Simulation summary

Task: estimate the r2SCAN+U+rVV10 result for monoclinic Mn5O8 (manganese oxide) (C2/m).
Answer: theoretical Eg (direct) 1.49 eV